Computed values

Calculations on Cu2HgGeTeS3 (Cm) with r²SCAN yield a single-crystal elastic constant C44 of 34.2 GPa, a single-crystal elastic constant C55 of 35.9 GPa, a single-crystal elastic constant C66 of 17.1 GPa, a single-crystal elastic constant C15 of -1.3 GPa, a single-crystal elastic constant C25 of -0.6 GPa and a single-crystal elastic constant C35 of -0.2 GPa.
With r²SCAN, we obtain for Cu2Au6Sn (C2/m) a single-crystal elastic constant C11 of 137 GPa, a single-crystal elastic constant C12 of 126 GPa, a single-crystal elastic constant C13 of 93.8 GPa, a single-crystal elastic constant C22 of 142 GPa, a single-crystal elastic constant C23 of 119 GPa and a single-crystal elastic constant C33 of 123 GPa.
With r²SCAN, we obtain for Zr3Ti2Zn3 (Immm) a single-crystal elastic constant C44 of 19.7 GPa, a single-crystal elastic constant C55 of 69.6 GPa and a single-crystal elastic constant C66 of 70.1 GPa.
Calculations on AsSeS (P2_1) with r²SCAN+rVV10 yield a single-crystal elastic constant C44 of 7.6 GPa, a single-crystal elastic constant C55 of 2.4 GPa, a single-crystal elastic constant C66 of 5.0 GPa, a single-crystal elastic constant C15 of 2.4 GPa, a single-crystal elastic constant C25 of 0.3 GPa and a single-crystal elastic constant C35 of 0.9 GPa.
With r²SCAN+rVV10, we obtain for Ba2Cu2Se2S (C2/m) a single-crystal elastic constant C44 of 32.8 GPa, a single-crystal elastic constant C55 of 28.0 GPa, a single-crystal elastic constant C66 of 19.1 GPa, a single-crystal elastic constant C15 of 5.8 GPa, a single-crystal elastic constant C25 of 3.2 GPa and a single-crystal elastic constant C35 of -6.5 GPa.
Calculations on Ti4CrAl3 (P4/mmm) with r²SCAN yield a single-crystal elastic constant C11 of 191 GPa, a single-crystal elastic constant C12 of 88.1 GPa, a single-crystal elastic constant C13 of 109 GPa, a single-crystal elastic constant C33 of 134 GPa, a single-crystal elastic constant C44 of 94.9 GPa and a single-crystal elastic constant C66 of 79.7 GPa.
Calculations on Li2MoO4 (R-3) with r²SCAN yield a single-crystal elastic constant C15 of -0.2 GPa.
With r²SCAN, we obtain for B8O (Cm) a single-crystal elastic constant C46 of -19.5 GPa.
With r²SCAN, we obtain for AuSnF (C2) a single-crystal elastic constant C11 of 108 GPa, a single-crystal elastic constant C12 of 68.2 GPa, a single-crystal elastic constant C13 of 29.2 GPa, a single-crystal elastic constant C22 of 112 GPa, a single-crystal elastic constant C23 of 30.2 GPa and a single-crystal elastic constant C33 of 77.4 GPa.
Calculations on Pd6Pt2Bi (C2/m) with r²SCAN yield a single-crystal elastic constant C46 of -1.4 GPa.
With r²SCAN+U+rVV10, we obtain for Fe(CO3)(O2) (P1) a single-crystal elastic constant C24 of 2.1 GPa, a single-crystal elastic constant C25 of 5.1 GPa, a single-crystal elastic constant C26 of 10.8 GPa, a single-crystal elastic constant C34 of 4.6 GPa, a single-crystal elastic constant C35 of -1.4 GPa and a single-crystal elastic constant C36 of 1.6 GPa.
With r²SCAN, we obtain for BaGaO(BO3) (Pccn) a single-crystal elastic constant C11 of 119 GPa, a single-crystal elastic constant C12 of 63.4 GPa, a single-crystal elastic constant C13 of 60.0 GPa, a single-crystal elastic constant C22 of 69.6 GPa, a single-crystal elastic constant C23 of 37.4 GPa and a single-crystal elastic constant C33 of 147 GPa.
With r²SCAN+rVV10 and r²SCAN, we obtain for ordered Mg0.5Hg0.5Se (Cm) a single-crystal elastic constant C46 of 5.2 GPa.
With r²SCAN+rVV10, we obtain for Sr3In4Bi4 (Immm) a single-crystal elastic constant C11 of 50.5 GPa, a single-crystal elastic constant C12 of 29.0 GPa, a single-crystal elastic constant C13 of 23.2 GPa, a single-crystal elastic constant C22 of 59.7 GPa, a single-crystal elastic constant C23 of 28.7 GPa and a single-crystal elastic constant C33 of 64.7 GPa.
Calculations on double perovskite Sr2TmSbO6 with r²SCAN yield a single-crystal elastic constant C44 of 84.5 GPa, a single-crystal elastic constant C55 of 78.2 GPa, a single-crystal elastic constant C66 of 93.9 GPa, a single-crystal elastic constant C15 of -1.1 GPa, a single-crystal elastic constant C25 of 4.0 GPa and a single-crystal elastic constant C35 of -4.6 GPa.
Calculations on Sr8In2P (C2/m) with r²SCAN yield a single-crystal elastic constant C44 of 11.3 GPa, a single-crystal elastic constant C55 of 10.1 GPa, a single-crystal elastic constant C66 of 17.0 GPa, a single-crystal elastic constant C15 of 2.9 GPa, a single-crystal elastic constant C25 of -0.8 GPa and a single-crystal elastic constant C35 of 3.2 GPa.
Calculations on Zr3Cu2Zn (P4/mmm) with r²SCAN yield a single-crystal elastic constant C11 of 145 GPa, a single-crystal elastic constant C12 of 104 GPa, a single-crystal elastic constant C13 of 101 GPa, a single-crystal elastic constant C33 of 147 GPa, a single-crystal elastic constant C44 of 50.2 GPa and a single-crystal elastic constant C66 of 51.6 GPa.
Calculations on CaPdCd (Pnma) with r²SCAN yield a single-crystal elastic constant C11 of 89.4 GPa, a single-crystal elastic constant C12 of 47.4 GPa, a single-crystal elastic constant C13 of 43.7 GPa, a single-crystal elastic constant C22 of 81.4 GPa, a single-crystal elastic constant C23 of 64.2 GPa and a single-crystal elastic constant C33 of 101 GPa.
With r²SCAN, we obtain for CuSc6Se3S2 (C2/m) a single-crystal elastic constant C11 of 156 GPa, a single-crystal elastic constant C12 of 44.5 GPa, a single-crystal elastic constant C13 of 55.3 GPa, a single-crystal elastic constant C22 of 157 GPa, a single-crystal elastic constant C23 of 56.9 GPa and a single-crystal elastic constant C33 of 142 GPa.
With r²SCAN+rVV10, we obtain for In2SiSe3 (P-1) a single-crystal elastic constant C24 of -3.1 GPa, a single-crystal elastic constant C25 of 3.7 GPa, a single-crystal elastic constant C26 of -3.8 GPa, a single-crystal elastic constant C34 of 1.3 GPa, a single-crystal elastic constant C35 of 0.7 GPa and a single-crystal elastic constant C36 of 1.9 GPa.
With r²SCAN, we obtain for Ca2Ir2InAl3 (Cm) a single-crystal elastic constant C46 of 2.6 GPa.
With r²SCAN, we obtain for Ca2Ir2ZnAl3 (Cm) a single-crystal elastic constant C46 of -0.8 GPa.
With r²SCAN+U, we obtain for Bi2FePd3O8 (P-1) a single-crystal elastic constant C44 of 68.0 GPa, a single-crystal elastic constant C55 of 65.2 GPa, a single-crystal elastic constant C66 of 51.8 GPa, a single-crystal elastic constant C14 of 13.0 GPa, a single-crystal elastic constant C15 of -13.9 GPa and a single-crystal elastic constant C16 of 5.1 GPa.
With r²SCAN, we obtain for ScVRh2Sb2 (Pmn21) a single-crystal elastic constant C11 of 223 GPa, a single-crystal elastic constant C12 of 96.7 GPa, a single-crystal elastic constant C13 of 106 GPa, a single-crystal elastic constant C22 of 218 GPa, a single-crystal elastic constant C23 of 104 GPa and a single-crystal elastic constant C33 of 216 GPa.